DFT results

crystal, symmetry, method, conventional cell volume (hexagonal axes) [Å³], number of formula units Z, volume per atom [Å³]
GeBiTe3, R-3, PET-OMat-S+D3(BJ) (machine-learned potential), 964.8, 6, 32.16